DFT results

crystal & symmetry & case & experiment & functional & work function [eV] \\
\hline
HoNi2Ge2 (holmium nickel germanide) & #139 & (001) surface plane, outermost layer Ho, subsurface Ge & - & r2SCAN & 2.9 \\
CeAu4Si2 (cerium gold silicide) & #65 & (001) surface plane, outermost layer a half-occupied layer of CeAu2, subsurface Au2Si2 & - & r2SCAN & 4.2 \\
corundum-type V2O3 & R-3c & (01-12) surface & V2O3 (R-3c): work function 4.9 eV (average for clean surface) & r2SCAN & 3.9 \\
Ba6Ge5N2(001) & #59 & outermost layer 2 Ba, subsurface Ge & - & r2SCAN & 1.6 \\
Ni3Pb2S2 & R-3m & (0001) surface, ending in half a plane of Pb over S & - & r2SCAN & 4.4 \\
La2Al3Ge4 (lanthanum aluminum germanide) & #64 & (010) surface plane, outermost layer Ge, subsurface Al & - & r2SCAN & 5.1 \\
ScSe5 (scandium selenide) & #63 & (021) surface plane, outermost layer Se, subsurface Se, Sc, Se and Se & - & r2SCAN+rVV10 & 5.2 \\
Ti-Ta-Cu compound Ti2TaCu6 & #191 & (10-10) surface plane, 12.6 Å thick layer & - & HSE06 & 4.5 \\
Ni3N (nickel nitride) & #182 & (11-21) surface plane, outermost layer N, subsurface 3 Ni & - & r2SCAN & 5.2 \\
Hf-Zn compound Hf2Zn & #139 & (103) surface plane, outermost layer Hf2Zn, subsurface Hf2Zn & - & r2SCAN & 4.4 \\
Ta-Mn-Al compound TaMn4Al3 & #123 & (110) surface plane, 6.3 Å thick layer & - & r2SCAN & 4.6 \\
Nb7Fe6 μ phase(10-11) & - & 8.4 Å thick layer & - & r2SCAN & 4.0 \\